Computed values

r²SCAN run on dimolybdenum boride (Mo2B) (Fddd), (0 1 3) surface plane finished: work function = 4.68 eV